Calculated properties

## InGaS3 in R3c
DFT-PBE results
unit-cell volume (hexagonal axes): 623.6 Å³
number of atoms in the cell: 30

## TlSb(AsO4)2 in P-3
DFT (r2SCAN) results
unit-cell volume (12 atoms): 188.6 Å³

## ZrTiTa2Mo6 in Amm2
EAM (force field) results
unit-cell volume: 333.7 Å³
number of formula units Z: 2

## Ni2Te in P-3m1
DFT (LDA) results
unit-cell volume: 96.72 Å³
number of atoms in the cell: 6
volume per atom: 16.12 Å³

## Hf3GeO8 in P-4m2
DFT-PBEsol results
unit-cell volume (Z = 1): 127.6 Å³

## Al2SnI2Br4 in P1
rev-vdW-DF2 results
unit-cell volume (Z = 1): 318.7 Å³

## AgTlTe in P-6m2
DFT-PBEsol results
unit-cell volume: 86.84 Å³
number of atoms in the cell: 3

## stishovite (silicon dioxide) in P42/mnm
DFT (LDA) results
unit-cell volume (6 atoms): 46.14 Å³

## TiNiSi2 in Pmn21
MACE-MPA-0 (machine-learned potential) results
unit-cell volume: 103.0 Å³
number of atoms in the cell: 8

## Ba2ZnTe2F2 in P-4m2
SevenNet-0 (machine-learned potential) results
unit-cell volume (7 atoms): 192.8 Å³

## Au2In2Sb in P-3m1
vdW-DF3-opt1 results
unit-cell volume: 119.5 Å³
number of atoms in the cell: 5
volume per atom: 23.91 Å³

## Li6Pt2Cu in P6/mmm
DFT (r2SCAN) results
unit-cell volume (Z = 1): 120.4 Å³
volume per atom: 13.38 Å³

## PdCuSc2 in Fm-3m
PET-OMAD-S (machine-learned potential) results
unit-cell volume (Z = 4): 272.1 Å³

## Lu3B2N4 in Immm
DFT (r2SCAN) results
unit-cell volume (Z = 2): 200.3 Å³
volume per atom: 11.13 Å³

## Zr3TiCo2Ni2Ge4 in Pm
DFT-PBEsol results
unit-cell volume: 176.6 Å³
number of atoms in the cell: 12

## PbPr2PdO7 in Imma
DFT (r2SCAN) results
unit-cell volume: 612.5 Å³
number of formula units Z: 4
volume per atom: 13.92 Å³

## CsK3Pt2C4 in P3m1
DFT-PBE results
unit-cell volume: 262.1 Å³
number of formula units Z: 1

## Cu2ZrCl6 in R3
HSE06+D3(BJ) results
unit-cell volume (hexagonal axes): 610.4 Å³
number of formula units Z: 3

## Sn2SSe in R-3m
DFT-PBE results
unit-cell volume (hexagonal axes): 315.2 Å³
number of atoms in the cell: 12

## BaCdOS in P63mc
DFT (r2SCAN) results
unit-cell volume: 191.1 Å³
number of formula units Z: 2

## InGa5N6 in Cm
MACE-MPA-0 (machine-learned potential) results
unit-cell volume: 295.0 Å³
number of atoms in the cell: 24

## NbV2Al in I4/mmm
HSE03 results
unit-cell volume: 239.6 Å³
number of atoms in the cell: 16

## In3Al2P5 in Imm2
MACE-MPA-0 (machine-learned potential) results
unit-cell volume: 481.7 Å³
number of formula units Z: 2

## fcc elemental rubidium
DFT-PBEsol results
unit-cell volume: 346.6 Å³
number of atoms in the cell: 4
volume per atom: 86.66 Å³